First-principles data

r2SCAN+rVV10 gives amorphous Ta50Ti50 oxide (remark: a learned potential made the glass; this method failed its lab check; its conductivities tend to be low) a thermal conductivity (Allen-Feldman, 600 K) of 1.01 W m⁻¹ K⁻¹.

N12 gives AuSr2 (space group No. 225) a lowest zone-center optical phonon frequency (negative if imaginary) of 78.68 cm^-1.